First-principles data

We ran r²SCAN+rVV10 on La2Zr2O7(110) (Fd-3m) grown on LaTaO4(001) (P21/c) and found that its work of separation is 1.25 J/m^2, its smallest cross-interface atomic separation is 1.95 Å and its interface dipole is -0.563 eV. We ran r²SCAN+rVV10 on Ir(111)/Sn-terminated CaSnO3(010) (remark: this method failed a lab check: a work of adhesion's change between two substrates) and found that its work of separation is 2.24 J/m^2, its effective work of adhesion min(W_sep, 2γ_metal) is 2.24 J/m^2 and its Young's contact angle is 103 degrees. When WSi2(110) (I4/mmm) grown on CoPt(101) (P4/mmm) is calculated with r²SCAN+rVV10, the work of separation is 4.34 J/m^2, the smallest cross-interface atomic separation is 2.46 Å and the work function difference (film minus the substrate) is -0.83 eV. When Pnma Sr2Si(010) on R-3c Al2O3(0001), fit 2 is calculated with r²SCAN+rVV10, the work of separation is 2.18 J/m^2, the smallest cross-interface atomic separation is 2.34 Å and the interface dipole is 1.53 eV. We ran r²SCAN+rVV10 on P4bm Ba2TiSi2O8(100) on Pnma ScAlO3(110) and found that its work of separation is 2.05 J/m^2, its smallest cross-interface atomic separation is 1.89 Å and its interface dipole is -0.330 eV. When Cm ScAl3N4(010) [wurtzite (11-20)] on F-43m ZnSe(110) is calculated with r²SCAN+rVV10, the work of separation is 0.926 J/m^2, the smallest cross-interface atomic separation is 1.96 Å and the interface dipole is -0.933 eV. When Pnnm RuP2(010) on P63/mmc ScAl3C3(0001) is calculated with r²SCAN+rVV10, the work of separation is 1.40 J/m^2 and the smallest cross-interface atomic separation is 2.66 Å. When W2C(010) (Pbcn) grown on CaGeN2(100) (I-42d) is calculated with r²SCAN+rVV10 (remark: this method failed a lab check: work of separation), the work of separation is 3.67 J/m^2. We ran r²SCAN+rVV10 on Cmcm Hf3AlN(010) on Cmcm YSi(111) and found that its work of separation is 3.09 J/m^2, its smallest cross-interface atomic separation is 2.62 Å and its work function difference (film minus the substrate) is 0.457 eV. We ran r²SCAN+rVV10 on Pnma Ca3AsN(110) on Pnma TaVO5(100) and found that its work of separation is 2.23 J/m^2 and its smallest cross-interface atomic separation is 1.67 Å. We ran r²SCAN+rVV10 on TiSi(001) (Pnma) grown on MgO2H2(0001) (P-3m1) (remark: this method failed a lab check: work of separation) and found that its work of separation is 0.596 J/m^2. We ran r²SCAN+rVV10 on Im-3m Li(100) on Fd-3m MgCu2(100) and found that its work of separation is 1.94 J/m^2, its smallest cross-interface atomic separation is 2.56 Å and its work function difference (film minus the substrate) is -1.24 eV.